PbF₄ (space group I4/mmm) by PBE+D3(BJ) => unit cell volume (Z = 2) 156.0 Å³, volume per atom 15.60 Å³
Co3RhNi4Cu6 (space group Pm) by PET-OMat-S (machine-learned potential) => unit cell volume 160.8 Å³, number of atoms in the cell 14
Mg₂C₃ (space group Pnnm) by r2SCAN meta-GGA => unit cell volume 125.3 Å³, number of formula units Z 2, volume per atom 12.53 Å³
Al₂SSe₂ (space group I4₁md) by HSE06 hybrid DFT => unit cell volume 547.8 Å³, number of atoms in the cell 20
CdBiS₂I (space group C2/m) by r2SCAN meta-GGA => unit cell volume (20 atoms) 550.3 Å³, volume per atom 27.52 Å³
CsCl-type RbF by r2SCAN meta-GGA => unit cell volume (Z = 1) 38.48 Å³, volume per atom 19.24 Å³
Ta₃NbNi₁₆Al₄ (space group P-43m) by PET-OMat-S (machine-learned potential) => unit cell volume 298.0 Å³, number of atoms in the cell 24, volume per atom 12.42 Å³
HgMgSeTe (space group Pmn2₁) by r2SCAN meta-GGA => unit cell volume 246.1 Å³, number of atoms in the cell 8, volume per atom 30.76 Å³
GaAl3P3As (space group Amm2) by GFN1-xTB (tight binding) => unit cell volume 347.1 Å³, number of atoms in the cell 16
LiAgIn2Se4 (space group I-4) by r2SCAN+rVV10 => unit cell volume 427.4 Å³, number of formula units Z 2
Rb₂LaCeO₄ (space group P2/m) by r2SCAN+U => unit cell volume 155.8 Å³, number of atoms in the cell 8, volume per atom 19.47 Å³
Ru₂PtAgAl (space group I4mm) by WC => unit cell volume (10 atoms) 145.3 Å³
AlCd₂ (space group I4/mmm) by GGA-PBEsol => unit cell volume (Z = 2) 121.4 Å³
YNiIn₂ (space group Cmcm) by r2SCAN meta-GGA => unit cell volume (16 atoms) 329.4 Å³
HfInPo (space group P4/nmm) by r2SCAN+rVV10 => unit cell volume 148.7 Å³, number of formula units Z 2, volume per atom 24.78 Å³
rock-salt ZnS by PBE+D3(BJ) => unit cell volume (8 atoms) 127.7 Å³
ErBr3 (space group C2/m) by r2SCAN+rVV10 => unit cell volume (Z = 4) 535.4 Å³
LuHfF7 (space group Imm2) by r2SCAN meta-GGA => unit cell volume 273.6 Å³, number of atoms in the cell 18, volume per atom 15.20 Å³
CeCoAl₄ (space group Cmcm) by PET-OMat-S (machine-learned potential) => unit cell volume (24 atoms) 423.6 Å³
RbFeScF₆ (space group I-4m2) by r2SCAN meta-GGA => unit cell volume 277.0 Å³, number of formula units Z 2
C₁₅H₁₅MnN₄O₅ (space group P-1) by r2SCAN+rVV10 => unit cell volume (80 atoms) 775.2 Å³
CsNa₂CuO₂ (space group Fmmm) by PBEsol+U => unit cell volume 416.6 Å³, number of atoms in the cell 24
Mg₄SiGeSe₈ (space group F-43m) by r2SCAN meta-GGA => unit cell volume (56 atoms) 1263 Å³, volume per atom 22.55 Å³
TiIrGe (space group Pnma) by GGA-PBEsol => unit cell volume 180.0 Å³, number of atoms in the cell 12
YGaTe3 (space group Cmc21) by rev-vdW-DF2 => unit cell volume (Z = 4) 678.8 Å³
Ba3SnTi2O9 (space group Amm2) by r2SCAN meta-GGA => unit cell volume (30 atoms) 403.3 Å³, volume per atom 13.44 Å³
FeCoPdNi (space group Pmmm) by GGA-PBE => unit cell volume 49.30 Å³, number of atoms in the cell 4, volume per atom 12.33 Å³
Cs₂Hg₃Sn₂S₈ (space group P-1) by r2SCAN meta-GGA => unit cell volume 457.4 Å³, number of formula units Z 1, volume per atom 30.50 Å³
Al₂Cu (space group C2/m) by GGA-PBEsol => unit cell volume (12 atoms) 171.4 Å³, volume per atom 14.28 Å³
Ba₁₂Sr₄PbTi₁₅O₄₈ (space group R3m) by r2SCANh => unit cell volume (hexagonal axes) 3074 Å³, number of atoms in the cell 240
Dy2Sn2O7 (space group Fd-3m) by r2SCAN meta-GGA => unit cell volume 1120 Å³, number of formula units Z 8, volume per atom 12.73 Å³
GeBiSbTe₄ (space group R3m) by r2SCAN+rVV10 => unit cell volume (hexagonal axes) 669.6 Å³, number of atoms in the cell 21, volume per atom 31.88 Å³